{"formula": "tetragonal manganese monosulfide", "sg": "I-4m2, no. 119", "xc": "v2-sregTM", "electron band mass [m_e]": 1.83}